First-principles data

Within r2SCAN+U, Ti7O9 (C2/m) is found to have a conventional cell volume (Z = 2) of 348.8 Å³.